Crystal  Space group  Functional  Result
SrF2  Pnma  r2SCAN  calculated band gap 8.15 eV
Al2 H2 O10 Si3  P1  r²SCAN+D4  density 2.72 g/cm³; energy above competing phases 53 meV/atom
F2 O3 Te2  Pmn21  r²SCAN+D4  density 4.64 g/cm³; energy above competing phases 94 meV/atom
Ag1 Au1 Li2  Fm-3m  PET-OMAD-S (machine-learned potential)  shear modulus (Hill average) 16.20 GPa; Young's modulus (Hill average) 44.52 GPa; elastic constant C11 62.72 GPa; elastic constant C12 57.29 GPa; elastic constant C44 41.86 GPa; Poisson's ratio (Hill average) 0.374